According to SevenNet-0 (machine-learned potential), ordered PbSe0.25S0.75 (space group #65) has a volume of the conventional unit cell of 445.5 Å³ and a number of atoms in the cell of 16.
At the r2SCAN+D4 level, Th2AsO5F (space group P-1) shows a cell volume of 284.4 Å³ and a number of formula units Z of 2.
According to PET-OMat-S (machine-learned potential), Sr2HfTiO6 (space group Fm-3m) has a volume of the conventional unit cell of 527.1 Å³, a number of formula units Z of 4 and a volume per atom of 13.18 Å³.
At the PET-OMat-S (machine-learned potential) level, MnFeAl4 (space group #123) shows a unit cell volume (6 atoms) of 78.28 Å³.
At the PBE level, Hf4SiC (space group Imma) shows a unit-cell volume of 461.5 Å³, a number of atoms in the cell of 24 and a volume per atom of 19.23 Å³.
According to SCAN, Mg2Ti4CN (space group #164) has a unit cell volume (Z = 1) of 119.6 Å³.
According to PBEsol, InBNP (space group #156) has a unit cell volume (4 atoms) of 54.83 Å³ and a volume per atom of 13.71 Å³.
At the SevenNet-0 (machine-learned potential) level, Nb2WMo (space group #225) shows a unit cell volume of 272.3 Å³ and a number of formula units Z of 4.
According to r2SCAN, Pd4AgAu3 (space group #10) has a volume of the unit cell of 129.1 Å³ and a number of atoms in the cell of 8.
At the HSE06 level, Nb5Mo (space group Cmmm) shows a cell volume V (12 atoms) of 208.7 Å³ and a volume per atom of 17.39 Å³.
At the r2SCAN level, ZrCoPdIn (space group F-43m) shows a unit-cell volume (16 atoms) of 271.0 Å³.
According to vdW-DF3-opt1, ordered Mg0.5Cd0.25Zn0.25Te0.75Se0.25 (space group #25) has a cell volume (8 atoms) of 244.1 Å³.
At the r2SCAN level, Ba8Pd5Ag (space group #82) shows a cell volume (28 atoms) of 968.2 Å³ and a volume per atom of 34.58 Å³.
According to PET-MAD-S 1.6 (machine-learned potential), WTi5C3N3 (space group #99) has a cell volume (Z = 1) of 118.9 Å³.
According to r2SCAN+rVV10, MgRh2Si (space group Fm-3m) has a unit cell volume (Z = 4) of 209.1 Å³ and a volume per atom of 13.07 Å³.
According to PBEsol, AuZnGa (space group #189) has a cell volume V of 147.1 Å³ and a number of formula units Z of 3.
According to optB88-vdW, Sr4N2HI (space group #166) has a unit cell volume (hexagonal axes) of 565.6 Å³ and a number of atoms in the cell of 24.
At the SevenNet-l3i5 (machine-learned potential) level, HfAuZn2 (space group F-43m) shows a cell volume (Z = 4) of 271.5 Å³.
According to r2SCAN, LaRh6SiAs3 (space group #187) has a unit cell volume (Z = 1) of 171.4 Å³.
According to r2SCAN, ZnB4S7 (space group #5) has a unit cell volume (Z = 2) of 358.8 Å³.
At the r2SCAN level, GeSbTe2 (space group #166) shows a cell volume (hexagonal axes, Z = 3) of 343.0 Å³.
According to r2SCAN, K3InAl4Te8 (space group #9) has a unit cell volume (Z = 4) of 2285 Å³.
At the rVV10 level, TeOF2 (space group #29) shows a unit cell volume (16 atoms) of 258.8 Å³.
At the WC level, HgInSbSe (space group R3m) shows a unit cell volume (hexagonal axes, Z = 3) of 387.1 Å³ and a volume per atom of 32.26 Å³.
According to PET-MAD-S 1.6 (machine-learned potential), InGaAl2Sb4 (space group Amm2) has a unit cell volume of 491.2 Å³, a number of formula units Z of 2 and a volume per atom of 30.70 Å³.
According to r2SCAN+rVV10, Pd2Ge2S4TeSe (space group Cm) has a unit cell volume of 467.7 Å³, a number of atoms in the cell of 20 and a volume per atom of 23.38 Å³.
According to PET-MAD-S 1.6 (machine-learned potential), CsNa2BiBr6 (space group #146) has a cell volume (hexagonal axes, 30 atoms) of 1059 Å³.
At the PBEsol level, Zn2Sn2P2BiSb (space group #1) shows a volume of the unit cell of 214.8 Å³, a number of formula units Z of 1 and a volume per atom of 26.85 Å³.
According to rVV10, Nb2SeS3 (space group Cm) has a conventional cell volume of 500.4 Å³ and a number of formula units Z of 4.
At the r2SCAN+rVV10 level, ZrNiBi (space group #216) shows a unit-cell volume of 240.1 Å³, a number of formula units Z of 4 and a volume per atom of 20.01 Å³.
According to PBEsol, TaVAu10 (space group #44) (remark: not the ground state) has a unit cell volume (Z = 2) of 401.0 Å³.
According to HSE06, Zn3In2Se6 (space group #146) has a unit-cell volume (hexagonal axes, 33 atoms) of 860.0 Å³.